Simulation summary

DFT-r2SCAN predicts that the Sc-Co-Pt-Al compound ScCoPtAl in F4̄3m, cubic has a net magnetic moment μ of 0.00 μB per atom.